Simulation summary

r2SCAN gives Ta5W4 in I4/mmm an E_above_hull of 8 meV atom⁻¹, a cohesive energy E_c of 8.05 eV atom⁻¹, a density of states at the Fermi level of 0.78 per eV per atom, an unenhanced Sommerfeld coefficient γ of 16.56 mJ/(mol K²), a calculated density of 17.82 g/cm³ and an E_form (SOC) of -0.088 eV atom⁻¹.
r2SCAN predicts that Fe₅Ni₆Pd in Cmmm has an E_above_hull of 33 meV atom⁻¹, a cohesive energy E_c of 4.70 eV atom⁻¹, a density of states at the Fermi level of 0.70 per eV per atom, an unenhanced Sommerfeld coefficient γ of 19.8 mJ/(mol K²) and a calculated density of 8.87 g/cm³.
r2SCAN gives phenakite (Be₂SiO₄) a C_V,m at 50 K of 2.8 J/(mol K), a C_V,m at 100 K of 18.2 J/(mol K), a C_V,m at 200 K of 59.5 J/(mol K), a C_V,m at 298 K of 94.5 J/(mol K), a C_V,m at 600 K of 144.9 J/(mol K) and a C_V,m at 1000 K of 162.4 J/(mol K). In experiments on it, the heat capacity is 95.2 J/(mol K) (phenacite).
r2SCAN gives BaMg₆Sn₆ in Immm an E_above_hull of 138 meV atom⁻¹, a cohesive energy E_c of 2.66 eV atom⁻¹, a density of states at the Fermi level of 0.45 per eV per atom, an unenhanced Sommerfeld coefficient γ of 13.9 mJ/(mol K²), a calculated density of 4.94 g/cm³ and an E_form (SOC) of -0.208 eV atom⁻¹.